First-principles data

Calculations on Si14CP12H4 (Cm) with DFT (r2SCAN) yield a conventional cell volume of 1380 Å³ and a number of atoms in the cell of 62.
With DFT (r2SCAN), we obtain for AlB3As4 (R3m) a conventional cell volume (hexagonal axes) of 380.5 Å³ and a number of formula units Z of 3.